Simulation summary

HSE06 predicts that a two-dimensional crystal of BiSb2GaSe6 [Cm, no. 8] (1L) (remark: doubtful) has an E_vac − E_CBM of 4.93 eV.

HSE06 gives the (001) facet of GaCd2AgSe4 [I-42m, no. 121] (outermost layer half a plane of Cd, subsurface 2 Se, from the bulk band edges) an E_vac − E_CBM of 4.36 eV.

HSE06 predicts that the (01-12) facet of chromium trifluoride (CrF3) [R-3c, no. 167] (outermost layer half a plane of F, subsurface F and Cr, from the bulk band edges) has an E_vac − E_CBM of 5.29 eV.

HSE06 predicts that the (112) facet of MoZrSc2O8 [Cmmm, no. 65] (outermost layer O, subsurface 3 O, from the bulk band edges) has an E_vac − E_CBM of 5.04 eV.